First-principles data

Compound & Space group & System & Theory & Result \\
\hline
YPd3Ga2 & P63/mmc & - & r²SCAN & 4p orbital population per Ga atom (occupied states) 2.2; centroid of the occupied Ga 4p PDOS (EF = 0) -3.30 eV \\
Fr2NaAcI6 & Fm-3m & - & r2SCAN+rVV10 & highest zero-field quadrupole resonance frequency of the I nuclei 32.7 MHz \\
monoclinic K3YF6 & - & CB electrons & HSE06 + spin-orbit coupling & thermoelectric power at 300 K and a carrier density of 1e+18 cm⁻³ -422 uV/K; thermoelectric power at 300 K and a carrier density of 1e+19 cm⁻³ -230 uV/K; thermoelectric power at 300 K and a carrier density of 1e+20 cm⁻³ -78 uV/K \\
NaBa2Sr2B3N6 & Fmmm & - & AM05 & mean atomic volume 16.2 Å3/atom \\